Ta₂₄Tl₃S₁₆ (#3)
functional: r2SCAN
unit cell volume (Z = 1): 857.9 Å³
volume per atom: 19.95 Å³

BiCoSr₂O₆ (#87)
functional: r2SCAN
remark: doubtful
volume of the conventional unit cell (Z = 2): 265.4 Å³

CuZr₂GeSi₃ (#63)
functional: r2SCAN
conventional cell volume: 456.4 Å³
number of atoms in the cell: 28

Cs2Cu2ZrTe4 (C222)
functional: HSE06
volume of the unit cell (18 atoms): 626.3 Å³
volume per atom: 34.79 Å³

PdGd (#63)
functional: r2SCAN
unit cell volume: 182.8 Å³
number of atoms in the cell: 8
volume per atom: 22.85 Å³

Mo₂WTaS₈ (#156)
functional: GFN1-xTB (tight binding)
conventional cell volume: 208.1 Å³
number of atoms in the cell: 12

Sc₂YLaO₆ (#123)
functional: MACE-MPA-0 (machine-learned potential)
volume of the unit cell (Z = 1): 132.4 Å³

tetragonal SRO (#140)
functional: PBEsol
conventional cell volume (Z = 4): 237.9 Å³
volume per atom: 11.89 Å³

sillimanite (Al₂SiO₅) (#62)
functional: MACE-MPA-0 (machine-learned potential)
unit-cell volume (Z = 4): 343.6 Å³

Ag₂KSbS₃ (#2)
functional: HSE06
cell volume (Z = 4): 719.6 Å³

ZrHfN₂ (#187)
functional: PET-MAD-S 1.6 (machine-learned potential)
unit-cell volume: 47.08 Å³
number of formula units Z: 1
volume per atom: 11.77 Å³

LiBa2Ge (R3m)
functional: rev-vdW-DF2
volume of the conventional unit cell (hexagonal axes, Z = 3): 482.6 Å³